low quartz (silica), potassium interstitial adjacent to a hafnium atom occupying a silicon lattice site / HSE06 (remark: the host may rearrange around Hf_Si–K_i(-1); shallow levels aren't counted) / lowest stable charge state: -1 e
monoclinic hafnia (space group P2<sub>1</sub>/c), fluorine interstitial adjacent to a lanthanum atom occupying a hafnium lattice site / HSE06 (remark: shallow levels aren't counted) / lowest stable charge state: -2 e